cubic Cs2ReF6 in No. 225; r²SCAN; net magnetic moment: 0.00 μB per formula unit
orthorhombic RbPbPS4 in No. 19; r²SCAN; total magnetic moment per formula unit: 0.00 μB